{"compound": "SiAsH", "space_group": "R3", "method": "DFT-r2SCAN", "mass density [g/cm3]": 3.09, "E_hull (compound itself excluded from the hull) [meV per atom]": 38, "atomisation energy per atom [eV atom⁻¹]": 3.34}
{"compound": "Zn4TeSeS2", "space_group": "Cm", "system": "superlattice with 1/1 periodicity", "method": "SevenNet-l3i5 (machine-learned potential)", "bulk modulus K [GPa]": 57}